Calculated properties

Within r2SCAN meta-GGA, rutile WO2 (P42/mnm) is found to have a unit cell volume (Z = 2) of 65.97 Å³.
Within SCAN, cubic hafnium oxide (Fm-3m) is found to have a unit cell volume of 128.0 Å³ and a number of formula units Z of 4.
CaPdBi2O6 (R3) was studied in SevenNet-l3i5 (machine-learned potential), where its unit cell volume (hexagonal axes, Z = 3) equals 441.3 Å³ and its volume per atom equals 14.71 Å³.
ZnNiZrO5 (P212121) was studied in r2SCAN+U, where its volume of the unit cell (64 atoms) equals 672.0 Å³ and its volume per atom equals 10.50 Å³.
Within PET-MAD-S 1.6 (machine-learned potential), CdInAlO4 (R3m) is found to have a cell volume V (hexagonal axes) of 256.4 Å³, a number of atoms in the cell of 21 and a volume per atom of 12.21 Å³.
Within EAM (force field), L12 Au3Cu is found to have a cell volume (Z = 1) of 61.21 Å³.
NaTl2MnBr6 (P-1) was studied in r2SCAN+U+rVV10, where its volume of the conventional unit cell equals 297.5 Å³ and its number of atoms in the cell equals 10.
Within DFT (PBEsol), Cd2HgMgS4 (Pmm2) is found to have a cell volume V of 194.2 Å³ and a number of formula units Z of 1.